DFT results

amorphous Ca70Zr30; DFT (r2SCAN) (remark: a learned potential made the glass; the alloy has partly unmixed); constant-volume specific heat (harmonic approximation, 500 K): 0.445 J/g·K; constant-volume specific heat (harmonic approximation, 600 K): 0.446 J/g·K